Computed values

Within r2SCAN's bands fitted to HSE06's (with spin-orbit coupling), trigonal Bi$_{4}$CdTe$_{7}$ (#164) is found to have an E$_{g}$ used (HSE06+SOC) of 0.13 eV.